DFT results

DFT (r2SCAN) predicts that yttrium oxide (Pn-3m) has a computed band gap E$_{g}$ of 0.00 eV. When Y2O3 (Ia-3) is measured, the band gap is 5.6 eV (approximate).